Calculated properties

Formula & Symmetry & Theory & Result \\
\hline
LiTaSe$_3$ & No. 167 & r2SCAN meta-GGA & unit cell volume (hexagonal axes) 673.9 Å³; number of atoms in the cell 30 \\
LiNiMnO$_4$ & No. 2 & r2SCAN+U & unit cell volume 68.74 Å³; number of formula units Z 1 \\
Na$_2$SrGeI$_6$ & No. 146 & r2SCAN+rVV10 & unit cell volume (hexagonal axes) 1151 Å³; number of formula units Z 3; volume per atom 38.36 Å³ \\
Ce2Co2AlAs & P4mm & GGA-PBE & unit cell volume (6 atoms) 116.6 Å³; volume per atom 19.43 Å³ \\
KPdReO$_5$ & No. 74 & r2SCAN meta-GGA & unit cell volume (32 atoms) 454.4 Å³ \\
CuCr$_2$O$_4$ & No. 14 & PBE+U & unit cell volume (14 atoms) 141.8 Å³ \\
PdTe$_4$ & No. 12 & r2SCAN+rVV10 & unit cell volume 267.5 Å³; number of formula units Z 2 \\
ScNi$_4$Zn & No. 216 & GGA-PBEsol & unit cell volume (Z = 4) 295.5 Å³ \\